Computed values

r2SCAN gives tetragonal intermetallic NbFe4Pt5 [P4/mmm] a magnetic moment per atom of 0.0 μB/atom.
r²SCAN+U predicts that rhombohedral potassium sodium plutonium oxide (K2NaPu3O12) [R-3m] has a magnetic moment per atom of 0.1 μB/atom.
rVV10 gives Gd3Ga5O12 [Ia-3d] (remark: in its own antiferromagnetic order) a magnetic moment per atom of 0.0 μB/atom.
r²SCAN+rVV10 predicts that tetragonal Ni2TmB2C [I4/mmm] (remark: 4f moments left out) has a magnetic moment per atom of 0.0 μB/atom.